Computed values

compound  symmetry  case  method  result
hexagonal CuHf4GeN2  P-6m2  -  MACE-MPA-0 (machine-learned potential)  lowest q = 0 optical phonon frequency ν_opt (minus sign if imaginary) 40.02 cm-1
cubic Cu4AgRh  F-43m  -  PET-MAD-S 1.6 (machine-learned potential)  lowest q = 0 optical phonon frequency ν_opt (minus sign if imaginary) 53.22 cm-1
orthorhombic SnNb5  Cmmm  -  DFT (PBEsol)  lowest q = 0 optical phonon frequency ν_opt (minus sign if imaginary) 89.48 cm-1
rhombohedral TiTeHI  R3m  -  r2SCAN+D3(BJ)  lowest q = 0 optical phonon frequency ν_opt (minus sign if imaginary) 91.93 cm-1
cubic ZnPdRhAg  F-43m  -  HSE06 hybrid DFT  lowest q = 0 optical phonon frequency ν_opt (minus sign if imaginary) 141.4 cm-1
monoclinic ZrHfS3Te  Cm  (100) plane strained biaxially by +1.5%  rVV10  lowest q = 0 optical phonon frequency ν_opt (minus sign if imaginary) 56.41 cm-1
orthorhombic GaZn2Ni6Hf3  Immm  -  DFT (PBEsol)  lowest q = 0 optical phonon frequency ν_opt (minus sign if imaginary) 47.24 cm-1
orthorhombic Ga6InAs5Sb2  Imm2  (001) plane strained biaxially by -1%  PET-OMAD-S (machine-learned potential)  lowest q = 0 optical phonon frequency ν_opt (minus sign if imaginary) 33.74 cm-1
tetragonal SnCdO2  I-42d  -  r2SCAN meta-GGA  lowest q = 0 optical phonon frequency ν_opt (minus sign if imaginary) -221.7 cm-1
L21 AlCo2Ta  -  -  HSE06 hybrid DFT  lowest q = 0 optical phonon frequency ν_opt (minus sign if imaginary) 196.2 cm-1
tetragonal SnInPd  P42/mmc  -  DFT (PBEsol)  lowest q = 0 optical phonon frequency ν_opt (minus sign if imaginary) 80.57 cm-1; basal-plane ρe-ph at 300 K 9.536 μΩ·cm; phonon-limited electrical resistivity ρc at 300 K 10.47 μΩ·cm; electron-phonon coupling parameter 0.351; electronic MFP λe (T = 300 K) 13.75 nm
CaAuAgGe2  I-4m2  on the lattice of CaAuCuGe2  DFT (PBEsol)  lowest q = 0 optical phonon frequency ν_opt (minus sign if imaginary) 54.67 cm-1
monoclinic MgAg2SiS3Se  Cm  -  DFT (PBEsol)  lowest q = 0 optical phonon frequency ν_opt (minus sign if imaginary) 42.15 cm-1
trigonal InLiCs2Cl6  P-3m1  uniaxial strain ∥ [1-100]: +0.75%  r2SCAN meta-GGA  lowest q = 0 optical phonon frequency ν_opt (minus sign if imaginary) 35.82 cm-1
hexagonal Cu4PdSr  P-6m2  -  DFT (PBEsol)  lowest q = 0 optical phonon frequency ν_opt (minus sign if imaginary) 79.18 cm-1
rhombohedral AlGaIn6Sb8  R3m  -  PET-OMAD-S (machine-learned potential)  lowest q = 0 optical phonon frequency ν_opt (minus sign if imaginary) 19.02 cm-1; direction-averaged lattice contribution to the thermal conductivity at 300 K 7.744 W/m·K; phonon thermal conductivity κph in the plane normal to c at 300 K 8.406 W/m·K; κL,c(300 K) 6.419 W/m·K; isotopically pure lattice thermal conductivity κ_pure at 300 K, averaged over x, y and z 7.786 W/m·K
MoRu2Ni2  I4mm  -  HSE06 hybrid DFT  lowest q = 0 optical phonon frequency ν_opt (minus sign if imaginary) 111.8 cm-1
tetragonal NbSc2Si2  P4/mbm  -  SevenNet-l3i5 (machine-learned potential)  lowest q = 0 optical phonon frequency ν_opt (minus sign if imaginary) 105.4 cm-1
BaMo2O4  Imma  -  r2SCAN meta-GGA  lowest q = 0 optical phonon frequency ν_opt (minus sign if imaginary) -110.3 cm-1
Rb2CsKAg4S4  C2/m  +2% biaxial strain in the (100) plane  CHGNet 0.3.0 (machine-learned potential)  lowest q = 0 optical phonon frequency ν_opt (minus sign if imaginary) 31.36 cm-1
Lu2AsO2  I4/mmm  -  SevenNet-l3i5 (machine-learned potential)  lowest q = 0 optical phonon frequency ν_opt (minus sign if imaginary) 47.94 cm-1
orthorhombic Al2PAs  Pmc21  uniaxial strain ∥ [100]: +1.5%  r2SCAN meta-GGA  lowest q = 0 optical phonon frequency ν_opt (minus sign if imaginary) 81.38 cm-1; direction-averaged lattice contribution to the thermal conductivity at 300 K 48.17 W/m·K; isotopically pure lattice thermal conductivity κ_pure at 300 K, averaged over x, y and z 48.17 W/m·K
rhombohedral Cu3Ir4  R3  under 20 GPa  HSE12  lowest q = 0 optical phonon frequency ν_opt (minus sign if imaginary) 118.2 cm-1
WC-type ZrTe  -  uniaxial strain ∥ [11-20]: +1.5%  HSE06 hybrid DFT  lowest q = 0 optical phonon frequency ν_opt (minus sign if imaginary) 207.4 cm-1
tetragonal Al8CoNb2  P4/mmm  -  DFT (PBEsol)  lowest q = 0 optical phonon frequency ν_opt (minus sign if imaginary) 119.3 cm-1; basal-plane ρe-ph at 300 K 33.32 μΩ·cm; phonon-limited electrical resistivity ρc at 300 K 52.08 μΩ·cm; electron-phonon coupling parameter 0.787; electronic MFP λe (T = 300 K) 4.113 nm
monoclinic ZrNbS2Te2  Cm  -  r2SCAN+D3(BJ)  lowest q = 0 optical phonon frequency ν_opt (minus sign if imaginary) 83.22 cm-1
tetragonal GaInLi2Te4  I-42m  -  r2SCAN meta-GGA  lowest q = 0 optical phonon frequency ν_opt (minus sign if imaginary) 50.34 cm-1
tetragonal Fe3WSi2  P4/mmm  uniaxial strain ∥ [100]: -0.75%  r2SCAN meta-GGA  lowest q = 0 optical phonon frequency ν_opt (minus sign if imaginary) 131.2 cm-1
trigonal HfMo3S7Te  P3m1  -  HSE06+D3(BJ)  lowest q = 0 optical phonon frequency ν_opt (minus sign if imaginary) 21.62 cm-1
orthorhombic VCu3S2Te2  Cmm2  -  DFT (PBEsol)  lowest q = 0 optical phonon frequency ν_opt (minus sign if imaginary) 69.41 cm-1
rhombohedral SnPb3STe3  R3m  uniaxial strain ∥ [0001]: +1%  r2SCAN meta-GGA  lowest q = 0 optical phonon frequency ν_opt (minus sign if imaginary) 25.27 cm-1
monoclinic AlPt2Co2  C2/m  -  MACE-MPA-0 (machine-learned potential)  lowest q = 0 optical phonon frequency ν_opt (minus sign if imaginary) 105.3 cm-1